First-principles data

norsethite barium magnesium carbonate in R-3c, hydrogen interstitial by DD-RSH-CAM (remark: further charges may be stable) => (−/+) charge transition level above the VBM 5.16 eV, (−/+) charge transition level below the CBM 3.91 eV